{"compound": "ZrOTe", "space_group": "P4/nmm, No. 129", "method": "r²SCAN with the gap of HSE06, with independent particles", "highest principal long-wave refractive index": 3.26, "energy of the single oscillator that stands for its dispersion [eV]": 3.5}